Calculated properties

crystal	space group	functional	remark	result
MnAl2PbO6	R3	HISS	not the ground state	volume of the conventional unit cell (hexagonal axes) 305.0 Å³; number of formula units Z 3
SrHgCu2As2	P-3m1	r²SCAN+SOC	-	unit-cell volume (6 atoms) 119.6 Å³
gallium phosphide (GaP)	-	GFN1-xTB (tight binding)	-	unit-cell volume (Z = 4) 180.4 Å³; volume per atom 22.55 Å³
LaIr3Ge2	#191	r2SCAN meta-GGA	-	cell volume V (6 atoms) 106.2 Å³